First-principles data

compound & space group & theory & remark & magnetic moment per formula unit [μB] \\
\hline
monoclinic B2 Be1 S4 & No. 7 & DFT-r2SCAN & - & 0.00 \\
monoclinic Cl5 Cr1 Rb3 & No. 15 & r2SCAN+U+rVV10 & the magnetic order is undecided & 4.00 \\
antimonselite (antimony(III) selenide) & - & r2SCAN+rVV10 & - & 0.00 \\
Ta3WN4 & P-6m2 & DFT-PBEsol & - & 0.00 \\